Formula & Space group & Case & Theory & Remark & Result \\
\hline
Nb$_{2}$P$_{4}$O$_{15}$ & P2$_{1}$ & substitutional S impurity at the O site (SO), on the 2a site, fractional coordinates 0.16, 0.21, 0.32 & r2SCAN with HSE06 band edges & further charges may be stable & ZPL energy for electron capture by the +1 charge state 2.82 eV; reorganization energy for electron capture by the q = +1 defect 2.22 eV; ⟨ħω⟩ (e⁻ capture, initial q = +1) 42 meV; lower-bound Huang-Rhys factor for capture of an electron by the defect with charge +1 52.4; classical electron capture barrier ΔE$_{b}$ (initial charge +1) 0.04 eV \\
Sc$_{2}$Te$_{5}$O$_{13}$ & P-1 & - & r2SCAN and r2SCAN+rVV10 & - & clamped-ion dielectric permittivity ε(∞) 4.66; lattice contribution to the static dielectric constant 12.0; refractive index (RI) 2.16; n$_{max}$ − n$_{min}$ 0.097; normal-incidence reflectance below the band gap 0.134; electronic contribution to the polarizability 36.7 Å³ per formula unit \\
cubic SiGe(110) on top of tetragonal CuAlSe$_{2}$(110) & - & - & HSE06 & not checked against measurements & hole barrier from the film into the substrate 1.14 eV \\
Bi$_{6}$Ga$_{2}$Sr$_{5}$ & Pbam & - & r2SCAN+rVV10 & - & calculated fundamental gap including spin–orbit effects 0.00 eV \\
a-Ta$_{2}$O$_{5}$-Nb$_{2}$O$_{5}$-HfO$_{2}$-GeO$_{2}$ (molar ratio 30:23.8:27.7:18.5) & - & - & r2SCAN+rVV10 & a learned potential made the glass & material density 6.24 g cm⁻³ \\
ULa$_{3}$O$_{7}$ & Cmcm & - & r2SCAN+U shifted to the HSE06 gap & - & refractive index extrapolated to infinite wavelength 2.02; clamped-ion dielectric permittivity ε(∞) 4.07; n at 589 nm 2.06; birefringence in the long-wavelength limit 0.051; birefringence at a wavelength of 589 nm 0.053; V$_{d}$ 36 \\
stibioclaudetite (SbAsO$_{3}$) & - & - & r2SCAN+rVV10 & - & Sb RMS displacement per axis at 0 K 0.039 Å; As RMS displacement per axis at 0 K 0.041 Å; O RMS displacement per axis at 0 K 0.064 Å \\
Ba3GeP4 & Pnma & - & r2SCAN+rVV10 & - & hole effective mass along b 0.41 m_0; hole effective mass along the a axis 0.95 m_0; effective hole mass along the crystallographic c axis 1.6 m_0 \\
Pd$_{2}$YCa & Fm-3m & - & r2SCAN & - & σ$_{abs}$/V for a small spherical nanoparticle in water at λ = 400–700 nm 35 μm²/μm³; σ$_{abs}$/V for a small spherical nanoparticle in water at λ = 700–1350 nm 5.3 μm²/μm³ \\
LaCoPdAs2 & P4/nmm & - & r2SCAN & - & average net Bader charge per La atom 1.59 e; average net Bader charge per Co atom -0.08 e; average net Bader charge per Pd atom -0.34 e; average net Bader charge per As atom -0.58 e \\
(012) beta-BeO$_{2}$H$_{2}$ surface & - & - & r2SCAN & - & γ$_{surf}$ 0.75 J/m^2 \\
RuVAs & P-62m & - & r2SCAN & - & largest local spin moment inside an integration sphere 1.95 μ_B \\